Computed values

According to r2SCAN, K₂Ni₃S₄ (space group #70) has an rms displacement of S along the a axis at 298 K of 0.120 Å, an rms displacement of S along the b axis at 298 K of 0.121 Å and a u_rms of S along c at 298 K of 0.122 Å. At the r2SCAN+rVV10 level, Na2AgSb (space group Cmcm) shows an rms displacement of Na along the a axis at 298 K of 0.150 Å, an rms displacement of Na along the b axis at 298 K of 0.180 Å, a u_rms of Na along c at 298 K of 0.159 Å, an rms displacement of Ag along the a axis at 298 K of 0.175 Å, an rms displacement of Ag along the b axis at 298 K of 0.134 Å and a u_rms of Ag along c at 298 K of 0.117 Å. At the r2SCAN level, Cs₂AgF₄ (space group #64) shows an rms displacement of F along the a axis at 298 K of 0.149 Å, an rms displacement of F along the b axis at 298 K of 0.165 Å and a u_rms of F along c at 298 K of 0.165 Å. At the r2SCAN+U level, ZrVO₄ (space group #12) shows an rms displacement of O along the a axis at 298 K of 0.087 Å, an rms displacement of O along the b axis at 298 K of 0.101 Å and a u_rms of O along c at 298 K of 0.084 Å.